According to r²SCAN, Rh2SmB2C in I4/mmm has a hull distance of 0.0 meV/atom, an electronic density of states at the Fermi level N(E_F) of 0.32 per eV per atom, a bare Sommerfeld coefficient of 4.62 mJ/(mol K²) and a crystal density of 8.65 g cm⁻³.